Simulation summary

formula & symmetry & method & remark & result \\
\hline
Ge₂N₂O & Cmc2₁ & r2SCAN & - & elastic shear modulus 65.7 GPa; modulus of elasticity 157 GPa; Poisson coefficient 0.19; calculated density 4.55 g/cc; incompressibility K 84.3 GPa; universal anisotropic index 0.97 \\
Ti(101̄1)–HfSe₂ monolayer interface & - & r²SCAN+rVV10 with HSE06 band edges & the sheet didn't stay whole; this method failed a lab check: a barrier's change between two contacts, against spectra & n-type SBH 0.467 eV; p-type SBH 0.669 eV \\